{"compound": "LiY2Si2", "space_group": "#127", "method": "GGA-PBEsol", "conventional cell volume [Å³]": 207.8, "number of formula units Z": 2, "volume per atom [Å³]": 20.78}
{"compound": "ZnCdC2O6", "space_group": "#148", "method": "GGA-PBEsol", "conventional cell volume (hexagonal axes) [Å³]": 310.8, "number of formula units Z": 3, "volume per atom [Å³]": 10.36}
{"compound": "TiCoCu2", "space_group": "#99", "method": "MACE-MPA-0 (machine-learned potential)", "conventional cell volume (4 atoms) [Å³]": 50.71, "volume per atom [Å³]": 12.68}
{"compound": "Y3Si2", "space_group": "#71", "method": "r²SCAN", "conventional cell volume [Å³]": 240.3, "number of formula units Z": 2}
{"compound": "BiCuInSe4", "space_group": "#12", "method": "r2SCAN+rVV10", "conventional cell volume (28 atoms) [Å³]": 743.1}
{"compound": "K2InBr5", "space_group": "#5", "method": "r²SCAN", "conventional cell volume (16 atoms) [Å³]": 644.8, "volume per atom [Å³]": 40.30}
{"compound": "Hf4Co2NiPt", "space_group": "#25", "method": "GGA-PBEsol", "conventional cell volume [Å³]": 258.1, "number of formula units Z": 2}
{"compound": "HfSe5", "space_group": "#63", "method": "HSE06+D3(BJ)", "conventional cell volume (Z = 4) [Å³]": 586.2}